DFT results

formula, symmetry, case, functional, remark, result
trigonal ordered MoSe1.5S0.5, P3m1, "S_Mo defect, Wyckoff position 1a (0, 0, 0)", r²SCAN+rVV10 with HSE06 band edges, further charges may be stable, (0/−) acceptor level above the valence band 0.71 eV; (0/−) acceptor level below the conduction band 0.51 eV
Sc2Pd3Au4, C2/m, -, PET-OMAD-S (machine-learned potential), -, mean atomic volume 16.4 A^3/atom
monoclinic Ba2Hf3O8, C2/m, "Va_O defect, on the 8j site with fractional coordinates 0.09, 0.22, 0.89", DD-RSH-CAM, -, (2+/+) double donor level above the valence band 4.47 eV; (2+/+) double donor level below the conduction band 2.80 eV; (+/0) donor level above the valence band 5.55 eV; (+/0) donor level below the conduction band 1.72 eV; (0/−) acceptor level above the valence band 6.71 eV; (0/−) acceptor level below the conduction band 0.56 eV
tetragonal InRh2Zn, P4/mmm, -, r²SCAN, -, incompressibility 181 GPa